[r2SCAN+rVV10] KLa₂Te₃ (space group P3̄m1, no. 164), (101̄3) surface: E_vac − EF = 2.74 eV
[DFT (r2SCAN)] Hf₆Ga₂Al (space group P6̄2m, no. 189): g(EF) = 0.75 per eV per atom
[r2SCAN+rVV10] K₃NaNp₃Se₈ (space group R3̄m, no. 166): K-site Vzz = -1.13 ×10²¹ V/m², EFG asymmetry parameter η at the K site = 0.61, absolute value of the nuclear quadrupole coupling constant of potassium = 1.65 MHz, highest pure quadrupole resonance frequency of potassium = 0.874 MHz, Na-site Vzz = 0.28 ×10²¹ V/m², EFG asymmetry parameter η at the Na site = 0.08
[DFT-PBEsol] LaCu2Ag3 (space group P6/mmm), on the lattice of LaPt2Ag3: ab-plane electron-phonon resistivity at room temperature = 42.11 μΩ-cm, e-ph resistivity at room temperature (I ∥ c) = 13.68 μΩ-cm, e-ph coupling constant = 0.411, electron mean free path at room temperature = 6.452 nm